DFT results

Task: estimate the DFT-HSE06 result for Tl2PtCl4Br2 (space group I4/mmm).
Answer: unit cell volume (Z = 2) 527.7 Å³